[r2SCAN+rVV10] NpMnRbS4 (space group P21/m, no. 11): plasma frequency = 0.44 eV, rms Fermi velocity = 1.32 ×10⁵ m/s, resistivity times mean free path = 370 ×10⁻¹⁶ Ω m², lowest plasma frequency = 0.17 eV, highest plasma frequency = 0.69 eV, resistivity times mean free path along best axis = 172 ×10⁻¹⁶ Ω m²
[r2SCAN meta-GGA] Zr4GeP (space group P4/mcc, no. 124): plasma frequency = 3.32 eV, rms Fermi velocity = 4.94 ×10⁵ m/s, resistivity times mean free path = 24.2 ×10⁻¹⁶ Ω m², lowest plasma frequency = 1.83 eV, highest plasma frequency = 5.13 eV, resistivity times mean free path along best axis = 11.1 ×10⁻¹⁶ Ω m²